Computed values

Q: What does r2SCAN+rVV10 give for Eu8(CN)(CN2)3I9 in P3m1?
A: The energy separation to the next valence band of the same spin is 0.00 eV and the energy separation between the spin-up and spin-down valence-band maxima is 2.83 eV.